Computed values

Compound	Symmetry	Case	Theory	Median velocity of phonons carrying heat along the worst-conducting direction [km s⁻¹]	Median lifetime of heat-carrying phonons along the direction of lowest thermal conductivity [ps]
K2NaGaAs2	Ibam	at 300 K	r²SCAN+rVV10	1.3	11